Simulation summary

## hexagonal diamond Si in P63/mmc, no. 194
GFN1-xTB (tight binding) results
conventional cell volume: 88.10 Å³
number of atoms in the cell: 4
volume per atom: 22.03 Å³

## orthorhombic KAsS3 in Immm, no. 71
r2SCAN results
conventional cell volume: 560.3 Å³
number of atoms in the cell: 20

## orthorhombic SbTaO4 in Cmmm, no. 65
PBEsol results
unit cell volume: 161.4 Å³
number of formula units Z: 2
volume per atom: 13.45 Å³

## NaLiO in P63/mmc
SCAN results
volume of the unit cell (Z = 2): 61.18 Å³

## K4Fe2O5 in P21/c
r2SCAN+U results
unit-cell volume: 367.6 Å³
number of formula units Z: 2

## OsSeS in P213
r2SCAN results
unit cell volume: 196.0 Å³
number of formula units Z: 4
volume per atom: 16.33 Å³

## Bi3SbSeS2Te3 in Cm
PBE+D3 results
volume of the conventional unit cell (20 atoms): 616.0 Å³

## trigonal Rh2WO6 in P-31m, no. 162
r2SCAN+U results
cell volume V (9 atoms): 93.87 Å³
volume per atom: 10.43 Å³

## C5H5ClIN in P21/m
rVV10 results
cell volume V (26 atoms): 360.3 Å³

## hexagonal TiMoGaC in P63mc, no. 186
r2SCAN results
unit-cell volume: 106.1 Å³
number of atoms in the cell: 8

## orthorhombic Ba2ZnSi3 in Fmmm, no. 69
r2SCAN results
volume of the unit cell: 1240 Å³
number of formula units Z: 8

## InPaN2 in R-3m
r2SCAN results
unit cell volume (hexagonal axes, 12 atoms): 217.4 Å³
volume per atom: 18.12 Å³

## monoclinic OsO4 in C2/c, no. 15
PBE+D3 results
volume of the unit cell (20 atoms): 334.8 Å³

## hexagonal InAlO3 in P63/mmc, no. 194
r2SCAN results
volume of the conventional unit cell: 108.7 Å³
number of formula units Z: 2

## hexagonal Ca3Cu8Sn4 in P63mc, no. 186
r2SCAN results
conventional cell volume (30 atoms): 549.6 Å³
volume per atom: 18.32 Å³

## orthorhombic Sn4GeSi3 in Pmm2, no. 25
GFN1-xTB (tight binding) results
unit-cell volume (8 atoms): 219.7 Å³

## CdSiCTe in P3m1
MACE-MPA-0 (machine-learned potential) results
cell volume V: 89.36 Å³
number of formula units Z: 1
volume per atom: 22.34 Å³

## rhombohedral Mo5O12 in R-3c, no. 167
r2SCAN+U results
cell volume (hexagonal axes, 102 atoms): 1931 Å³

## hexagonal Y3NiPd2In3 in P-62m, no. 189
r2SCAN results
unit cell volume (9 atoms): 190.1 Å³
volume per atom: 21.12 Å³

## rhombohedral Sc2MgSe4 in R3m, no. 160
LDA results
unit-cell volume (hexagonal axes): 525.6 Å³
number of formula units Z: 3

## Cd3STe2 in Imm2
PET-OMAD-S+D3(BJ) (machine-learned potential) results
unit cell volume: 355.9 Å³
number of formula units Z: 2

## tetragonal CaAu2Ag2 in I4/mmm, no. 139
optB88-vdW results
cell volume (10 atoms): 220.2 Å³

## tetragonal CaCuAs in I41md, no. 109
r2SCAN results
unit-cell volume (Z = 4): 241.5 Å³

## monoclinic (NS2)7(NTeS)(AsF6)8 in Cm, no. 8
rev-vdW-DF2 results
volume of the conventional unit cell (160 atoms): 2586 Å³
volume per atom: 16.16 Å³